Calculated properties

Formula & Symmetry & Theory & Result \\
\hline
Zr2PdGa2 & P4/mbm & r²SCAN & number of electrons in occupied 4p states per Ga atom 2.4; occupied Ga 4p band center relative to the Fermi level -2.71 eV \\
Ba$_2$V$_3$O$_8$(OH) & P2$_1$/m & r2SCAN+U & number of electrons in occupied 5p states per Ba atom 5.9; centroid of the occupied Ba 5p PDOS (E$_{VBM}$ = 0) -11.44 eV; number of electrons in occupied 3d states per V atom 3.0; centroid of the occupied V 3d PDOS (E$_{VBM}$ = 0) -3.80 eV; number of electrons in occupied 2p states per O atom 5.0; centroid of the occupied O 2p PDOS (E$_{VBM}$ = 0) -3.51 eV \\
Pd2RhGe & Fmmm & r²SCAN & number of electrons in occupied 4p states per Ge atom 2.6; occupied Ge 4p band center relative to the Fermi level -4.53 eV \\
LaCu$_2$Al$_2$ & I4/mmm & r²SCAN & number of electrons in occupied 5d states per La atom 2.3; occupied La 5d band center relative to the Fermi level -2.01 eV; number of electrons in occupied 4f states per La atom 0.1; occupied La 4f band center relative to the Fermi level -1.74 eV; number of electrons in occupied 3d states per Cu atom 9.7; occupied Cu 3d band center relative to the Fermi level -3.26 eV \\
Zn$_3$GeTe$_2$F$_6$ & C2 & r²SCAN & number of electrons in occupied 5s states per Te atom 1.9; centroid of the occupied Te 5s PDOS (E$_{VBM}$ = 0) -10.46 eV; number of electrons in occupied 5p states per Te atom 4.9; centroid of the occupied Te 5p PDOS (E$_{VBM}$ = 0) -1.53 eV; number of electrons in occupied 2p states per F atom 5.6; centroid of the occupied F 2p PDOS (E$_{VBM}$ = 0) -4.75 eV \\
C$_6$H$_{18}$I$_6$N$_2$Pb & P2$_1$/c & r2SCAN+rVV10 & number of electrons in occupied 2p states per N atom 3.8; centroid of the occupied N 2p PDOS (E$_{VBM}$ = 0) -8.62 eV; number of electrons in occupied 1s states per H atom 0.6; centroid of the occupied H 1s PDOS (E$_{VBM}$ = 0) -6.43 eV; number of electrons in occupied 6s states per Pb atom 2.0; centroid of the occupied Pb 6s PDOS (E$_{VBM}$ = 0) -6.94 eV \\
KLiO & Pnma & r²SCAN & number of electrons in occupied 3p states per K atom 6.0; centroid of the occupied K 3p PDOS (E$_{VBM}$ = 0) -13.04 eV; number of electrons in occupied 2p states per O atom 5.5; centroid of the occupied O 2p PDOS (E$_{VBM}$ = 0) -0.67 eV \\
Y$_2$NiCu$_3$Ga$_4$ & P$\bar{4}$m2 & r²SCAN & number of electrons in occupied 4s states per Ga atom 1.2; occupied Ga 4s band center relative to the Fermi level -6.74 eV; number of electrons in occupied 4p states per Ga atom 2.5; occupied Ga 4p band center relative to the Fermi level -2.87 eV \\
CuAl$_2$Si$_2$O$_7$F$_2$ & Pnma & r2SCAN+U & number of electrons in occupied 2p states per O atom 5.2; centroid of the occupied O 2p PDOS (E$_{VBM}$ = 0) -3.00 eV; number of electrons in occupied 2p states per F atom 5.7; centroid of the occupied F 2p PDOS (E$_{VBM}$ = 0) -4.07 eV \\
Ca$_5$Al$_9$ & R$\bar{3}$m & r²SCAN & number of electrons in occupied 3p states per Al atom 2.6; occupied Al 3p band center relative to the Fermi level -2.68 eV \\
Lu$_2$Ni$_3$Si$_5$ & Ibam & r²SCAN & number of electrons in occupied 3p states per Si atom 2.9; occupied Si 3p band center relative to the Fermi level -4.57 eV \\
La$_2$Pd$_3$PtSn$_4$ & P$\bar{4}$m2 & r²SCAN & number of electrons in occupied 5d states per La atom 2.0; occupied La 5d band center relative to the Fermi level -2.22 eV; number of electrons in occupied 4f states per La atom 0.2; occupied La 4f band center relative to the Fermi level -1.74 eV; number of electrons in occupied 4d states per Pd atom 9.3; occupied Pd 4d band center relative to the Fermi level -3.42 eV \\
LaAgZnGe$_2$ & I$\bar{4}$m2 & r²SCAN & number of electrons in occupied 3d states per Zn atom 10; occupied Zn 3d band center relative to the Fermi level -8.07 eV; number of electrons in occupied 4s states per Ge atom 1.5; occupied Ge 4s band center relative to the Fermi level -9.25 eV; number of electrons in occupied 4p states per Ge atom 3.3; occupied Ge 4p band center relative to the Fermi level -3.47 eV \\
Ba$_8$BiAs$_3$I$_4$ & R$\bar{3}$m & r2SCAN+rVV10 & number of electrons in occupied 4s states per As atom 1.8; centroid of the occupied As 4s PDOS (E$_{VBM}$ = 0) -8.48 eV; number of electrons in occupied 4p states per As atom 5.0; centroid of the occupied As 4p PDOS (E$_{VBM}$ = 0) -0.53 eV; number of electrons in occupied 5p states per I atom 5.7; centroid of the occupied I 5p PDOS (E$_{VBM}$ = 0) -3.73 eV \\
Rb$_3$TaTe$_4$ & I$\bar{4}$3m & r2SCAN+rVV10 & number of electrons in occupied 4p states per Rb atom 6.0; centroid of the occupied Rb 4p PDOS (E$_{VBM}$ = 0) -10.98 eV; number of electrons in occupied 5d states per Ta atom 3.7; centroid of the occupied Ta 5d PDOS (E$_{VBM}$ = 0) -1.80 eV; number of electrons in occupied 5s states per Te atom 1.8; centroid of the occupied Te 5s PDOS (E$_{VBM}$ = 0) -9.81 eV \\
ZnCrF5 & P21/c & r2SCAN+U & number of electrons in occupied 3d states per Zn atom 9.9; centroid of the occupied Zn 3d PDOS (E$_{VBM}$ = 0) -4.15 eV; number of electrons in occupied 3d states per Cr atom 3.8; centroid of the occupied Cr 3d PDOS (E$_{VBM}$ = 0) -2.12 eV; number of electrons in occupied 2p states per F atom 5.7; centroid of the occupied F 2p PDOS (E$_{VBM}$ = 0) -3.80 eV \\
KPaPd$_2$Sb$_2$ & P$\bar{3}$m1 & r2SCAN+rVV10 & number of electrons in occupied 3p states per K atom 6.0; centroid of the occupied K 3p PDOS (E$_{VBM}$ = 0) -14.41 eV; number of electrons in occupied 6d states per Pa atom 3.0; number of electrons in occupied 5f states per Pa atom 1.6; centroid of the occupied Pa 5f PDOS (E$_{VBM}$ = 0) -1.23 eV; number of electrons in occupied 4d states per Pd atom 9.2 \\
Ta$_6$W$_5$Ge & Immm & r²SCAN & number of electrons in occupied 4p states per Ge atom 3.0; occupied Ge 4p band center relative to the Fermi level -3.95 eV \\
LiPaSnSe4 & Imma & r2SCAN+rVV10 & number of electrons in occupied 6d states per Pa atom 2.7; number of electrons in occupied 5f states per Pa atom 1.6; centroid of the occupied Pa 5f PDOS (E$_{VBM}$ = 0) -1.74 eV; number of electrons in occupied 5s states per Sn atom 1.9; centroid of the occupied Sn 5s PDOS (E$_{VBM}$ = 0) -5.19 eV; number of electrons in occupied 5p states per Sn atom 1.7 \\
Zr$_2$BiSb & P6$_3$/mmc & r2SCAN+rVV10 & number of electrons in occupied 4d states per Zr atom 3.2; occupied Zr 4d band center relative to the Fermi level -2.45 eV; number of electrons in occupied 6s states per Bi atom 1.6; occupied Bi 6s band center relative to the Fermi level -11.39 eV; number of electrons in occupied 6p states per Bi atom 3.6; occupied Bi 6p band center relative to the Fermi level -2.96 eV \\
Y$_3$Ni$_4$In$_2$ & C2/m & r²SCAN & number of electrons in occupied 4d states per Y atom 2.1; occupied Y 4d band center relative to the Fermi level -2.17 eV; number of electrons in occupied 3d states per Ni atom 8.9; occupied Ni 3d band center relative to the Fermi level -1.80 eV; number of electrons in occupied 5s states per In atom 1.2; occupied In 5s band center relative to the Fermi level -6.39 eV \\
TaZn$_2$Ga & P4/mmm & r²SCAN & number of electrons in occupied 5d states per Ta atom 4.8; occupied Ta 5d band center relative to the Fermi level -2.66 eV; number of electrons in occupied 3d states per Zn atom 9.9; occupied Zn 3d band center relative to the Fermi level -7.93 eV; number of electrons in occupied 4s states per Ga atom 1.3; occupied Ga 4s band center relative to the Fermi level -7.67 eV \\
Tm3Ir3Ga8 & Immm & r²SCAN & number of electrons in occupied 4p states per Ga atom 2.2; occupied Ga 4p band center relative to the Fermi level -3.65 eV \\
C$_6$H$_{13}$Cl$_2$Fe$_2$NO$_{11}$ & Cc & r2SCAN+U+rVV10 & number of electrons in occupied 2p states per N atom 3.9; centroid of the occupied N 2p PDOS (E$_{VBM}$ = 0) -6.44 eV; number of electrons in occupied 1s states per H atom 0.5; centroid of the occupied H 1s PDOS (E$_{VBM}$ = 0) -5.12 eV; number of electrons in occupied 3d states per Fe atom 5.7; centroid of the occupied Fe 3d PDOS (E$_{VBM}$ = 0) -5.49 eV \\